With r2SCAN, we obtain for TlRbS in P3m1 a high-frequency dielectric constant of 5.05, a lowest optical phonon frequency ω_opt(Γ) of 63 cm-1 and a highest Γ-point phonon frequency including LO–TO splitting of 236 cm-1.